Computed values

With r2SCAN meta-GGA, we obtain for triclinic Ba3P4O13 (barium tetrapolyphosphate) [P-1] a modulus of rigidity of 24.9 GPa, an E of 64.3 GPa, a Poisson's ratio ν of 0.29, a volumetric mass density of 4.06 g/cm3, a bulk modulus B of 49.2 GPa and a universal anisotropic index of 1.5. As measured, Ba3P4O13 (phase not stated) has a density of 4.1 g/cm³ (Eu-doped).
Calculations on monoclinic strontium ruthenium oxide Sr7Ru4O19 [C2/m] with r2SCAN meta-GGA yield a modulus of rigidity of 52.5 GPa, an E of 136 GPa, a Poisson's ratio ν of 0.29, a volumetric mass density of 5.70 g/cm3, a bulk modulus B of 108 GPa and a universal anisotropic index of 0.25.
Calculations on rhombohedral CuGaTe2 (copper gallium ditelluride) [R3m] with r²SCAN+rVV10 yield a modulus of rigidity of 22.3 GPa, an E of 58.9 GPa, a Poisson's ratio ν of 0.32, a volumetric mass density of 5.96 g/cm3, a bulk modulus B of 55.4 GPa and a universal anisotropic index of 0.81. Experimentally, CuGaTe2 (chalcopyrite, I-42d) has a Young's modulus of 60.4 GPa (ultrasound), a density of 5.99 g/cm³ and a bulk modulus of 44 GPa.
With r2SCAN meta-GGA, we obtain for tetragonal calcium cobalt nickel germanide Ca2CoNi3Ge4 [P-4m2] a modulus of rigidity of 48.9 GPa, an E of 127 GPa, a Poisson's ratio ν of 0.30, a volumetric mass density of 6.25 g/cm3, a bulk modulus B of 103 GPa and a universal anisotropic index of 0.35.
Calculations on triclinic ZnCo(HPO3)2·5H2O [P-1] with r²SCAN+U yield a modulus of rigidity of 11.1 GPa, an E of 29.4 GPa, a Poisson's ratio ν of 0.32, a volumetric mass density of 2.32 g/cm3, a bulk modulus B of 26.3 GPa and a universal anisotropic index of 1.8.
Calculations on hexagonal Sr2Zn3In6 intermetallic [P-62m] with r2SCAN meta-GGA yield a modulus of rigidity of 26.4 GPa, an E of 66.9 GPa, a Poisson's ratio ν of 0.27, a volumetric mass density of 6.32 g/cm3, a bulk modulus B of 47.6 GPa and a universal anisotropic index of 0.60.
Calculations on orthorhombic zirconium tantalum boride ZrTa3B4 [Pmm2] with r2SCAN meta-GGA yield a modulus of rigidity of 201 GPa, an E of 481 GPa, a Poisson's ratio ν of 0.19, a volumetric mass density of 12 g/cm3, a bulk modulus B of 262 GPa and a universal anisotropic index of 0.15.
With r²SCAN+rVV10, we obtain for tetragonal Sr5Sb3O [I4/mcm] a modulus of rigidity of 28.2 GPa, an E of 67.7 GPa, a Poisson's ratio ν of 0.20, a volumetric mass density of 4.77 g/cm3, a bulk modulus B of 37.8 GPa and a universal anisotropic index of 0.21.